{"formula": "rhombohedral MgCdZn3S5", "sg": "R3m", "case": "+2% uniaxial strain along [1-100], other dimensions held", "xc": "PBEsol", "lowest optical phonon at the zone centre (negative if imaginary) [cm⁻¹]": 36.13, "mean electronic relative permittivity": 5.727, "long-wavelength refractive index (mean over directions)": 2.393}
{"formula": "PbSeS (S fraction 0.756)", "sg": "Fm-3m", "case": "randomly substituted solid solution", "xc": "r2SCAN+rVV10", "volume [Å³ per atom]": 26.9}
{"formula": "trigonal Bi4GeS7", "sg": "P-3m1", "xc": "r2SCAN shifted to the HSE06 gap with spin–orbit coupling", "refractive index at long wavelengths": 4.04, "electronic permittivity": 16.3, "refractive index at 589 nm": 4.65, "birefringence at long wavelengths": 0.331, "birefringence at 589 nm": 0.475, "onset of direct absorption at 1 per μm [eV]": 0.89}
{"formula": "monoclinic CsBiSiS4", "sg": "P2_1/c", "xc": "r2SCAN+rVV10", "electrons per atom (filled shells, Cs 5p)": 6.0, "band centre from the valence band top (filled shells, Cs 5p) [eV]": -7.37, "electrons per atom (filled shells, Bi 6s)": 2.0, "band centre from the valence band top (filled shells, Bi 6s) [eV]": -9.41, "electrons per atom (filled shells, Bi 6p)": 2.1, "electrons per atom (filled shells, Si 3p)": 2.2}